Computed values

According to GGA-PBEsol, Ti$_4$Zr$_4$CN [C2/m, #12] has a mean distance d$_{avg}$ of the 3 nearest atoms from the Ti site of 2.085 angstrom.